Calculated properties

WC run on AuAlS2 in I-42d finished: unit cell volume (16 atoms) = 329.9 Å³
r²SCAN run on ThAuIn in F-43m finished: unit cell volume = 327.8 Å³, number of formula units Z = 4
PET-MAD-S 1.6 (machine-learned potential) run on Al2Ti2O7 in C2/c finished: unit cell volume (Z = 4) = 529.3 Å³, volume per atom = 12.03 Å³
r²SCAN run on KAgHgGeS4 in I-4 finished: unit cell volume (16 atoms) = 385.3 Å³